Computed values

formula, space group, system, method, remark, result
elemental silicon-I, -, complex formed by an In substitutional and a Ge substitutional, HSE06, shallow levels aren't counted, lower limit of the stable charge-state range -1 e
Al2 Au1 Cu3, C2/m, -, r2SCAN, -, free-carrier plasma frequency 6.35 eV; root-mean-square Fermi velocity 9.93 ×10⁵ m/s; figure of merit ρ0λ 12.5 ×10⁻¹⁶ Ω m²; plasma frequency along the direction where it is lowest 5.62 eV; ħω_p (max) 6.93 eV; ρλ along the most favorable axis 10.8 ×10⁻¹⁶ Ω m²